First-principles data

| compound | case | functional | remark | result |
|---|---|---|---|---|
| ZnTe | Cl migration by the interstitial mechanism, zinc-blende, charge +1 | RPA+ on HSE06's orbitals | The final single points moved r2SCAN's barrier by -0.15 eV, so it depends on the k-points, or on which electronic state a run finds; this method missed its lab check | migration energy barrier for 3D percolation 0.53 eV |
| C | Cu interstitial migration, diamond-cubic, charge state 0, unpaired electrons: 1 | r²SCAN | - | migration energy barrier for 3D percolation 0.24 eV |
| HfSiO4 | Al interstitial migration, zircon-type, charge state +3 | r²SCAN | this method missed its lab check | migration energy barrier in the [0 0 1] direction 0.55 eV |
| ordered Si0.5Ge0.5 | Ta interstitial migration, ordered zinc-blende, charge state +1, unpaired electrons: 2 | RPA+ on HSE06's orbitals | - | migration energy barrier for 3D percolation 2.09 eV |